DFT results

When monoclinic Tl3YAc2Te6 [#12] is calculated with r2SCAN+rVV10, the number of 6s electrons per thallium atom in filled states is 1.9, the VBM-referenced center of mass of the occupied Tl 6s partial DOS is -4.95 eV, the number of 6p electrons per thallium atom in filled states is 1.0, the number of 4d electrons per yttrium atom in filled states is 1.8, the number of 6d electrons per actinium atom in filled states is 1.9 and the number of 5f electrons per actinium atom in filled states is 0.4.
When monoclinic Ti2Se3 [#9] is calculated with r2SCAN, the number of 3d electrons per titanium atom in filled states is 2.8, the mean energy of the filled titanium 3d states measured from the Fermi level is -2.74 eV, the number of 4p electrons per selenium atom in filled states is 4.6 and the mean energy of the filled selenium 4p states measured from the Fermi level is -3.90 eV.
Experiment gives HfO2 (monoclinic, P21/c) a cohesive energy of 7.81 eV per atom (atomization enthalpy at 298 K, thermochemical cycle). Experiment gives HfO2 (phase not stated) a density of 10.108 g/cm³ (X-ray diffraction) and a formation enthalpy of -1118 kJ/mol (298 K). When rutile hafnia is calculated with r2SCAN, the ΔE_hull is 41 meV atom⁻¹, the cohesive energy per atom is 7.78 eV per atom, the theoretical density is 9.27 g/cc and the ΔHf (incl. SOC) is -3.757 eV per atom.
We ran DD-RSH-CAM on rhombohedral Pb2GeCl6 [#166] and found that its calculated VBM–CBM gap is 4.12 eV.
We ran r2SCAN on CuGa3 [Immm] and found that its volume-normalised absorption cross-section of a small spherical particle in water over 400–700 nm is 6.3 μm²/μm³ and its volume-normalised absorption cross-section of a small spherical particle in water over 700–1350 nm is 2.3 μm²/μm³.
When YInO3 [P63cm] is calculated with r2SCAN, the mean αL (1000 K) is 8.4 ppm/°C and the mean αL (1300 K) is 8.5 ppm/°C.
Experiment gives Cd2Nb2O7 (cubic, Fd-3m) a density of 6.2 g/cm³. We ran r2SCAN on orthorhombic Cd2Nb2O7 (cadmium pyroniobate) [#46] and found that its ΔE_hull is 11 meV atom⁻¹, its cohesive energy per atom is 5.52 eV per atom and its theoretical density is 6.16 g/cc.
When triclinic Ti8FeCo3In4 [#1] (P = 12 GPa) is calculated with r2SCAN+rVV10, the calculated VBM–CBM gap is 0.00 eV.